formula & symmetry & system & theory & result \\
\hline
monoclinic CoV₂O₆ (cobalt(II) metavanadate) & C2/c, monoclinic & - & r²SCAN+U & effective density of valence states at 300 K 6.1e+20 per cm³; distance to the next valence band of its spin 0.00 eV; distance to the valence top of the other spin 0.34 eV \\
rhombohedral Ru₃Pd & R3̄m, rhombohedral & - & DFT (r2SCAN) & volume 13.8 Å³ per atom \\
rhombohedral Ni₂FeTaO₆ & R3, rhombohedral & at 300 K & r²SCAN+U & cubic forces at classical thermal displacements percent of harmonic 16; four phonon percent of heat carrying phonons scattering 4; tunnelling percent of conductivity 4 \\
trigonal CeCr(AsO₄)₂ & P3̄, trigonal & - & hybrid DFT (HSE06) & calculated band gap 4.80 eV \\
monoclinic PdAl₃ & P2₁/m, monoclinic & - & DFT (r2SCAN) & width of hyperbolic range 0.00 eV; mean interband ε2 from 800 to 2500 nm 53 \\
tetragonal Sr₂Sc₂Sn₂O & I4/mmm, tetragonal & - & DFT (r2SCAN) & states at Fermi level with spin-orbit coupling 0.05 per eV per atom \\
hexagonal Ca₃GaN₃ & P6₃/m, hexagonal & hole-type charge carriers & HSE06 + spin-orbit coupling & Seebeck coefficient at 300 K (doping 1e+18 per cm³) 672 μV/K; Seebeck coefficient at 300 K (doping 1e+19 per cm³) 474 μV/K; Seebeck coefficient at 300 K (doping 1e+20 per cm³) 276 μV/K; Seebeck coefficient at 300 K (doping 1e+21 per cm³) 91 μV/K \\
orthorhombic IrPTe & Pbca, orthorhombic & substitutional N impurity at the P site, in the growth that favours it most & r²SCAN with HSE06 band edges & formation energy with Fermi level in mid gap 3.33 eV \\
hexagonal LaScGa₄ & P6/mmm, hexagonal & - & HSE12+SOC & calculated band gap 0.00 eV \\
monoclinic Ba₇AgAu₄ & Cm, monoclinic & - & DFT (r2SCAN) & mean Bader basin volume (Ba) 35.6 Å³; mean Bader basin volume (Ag) 48.8 Å³; mean Bader basin volume (Au) 49.1 Å³ \\
hexagonal PrNiP & P6₃/mmc, hexagonal & - & DFT (r2SCAN) & energy of formation -1.23 eV per atom \\
orthorhombic Ba₂GeO₄ (dibarium germanate) & Pnma, orthorhombic & at 300 K & DFT (r2SCAN) & median free path (heat carriers) 12 nm; median speed (heat carriers) 1.8 km/s; median lifetime (heat carriers) 7.0 ps \\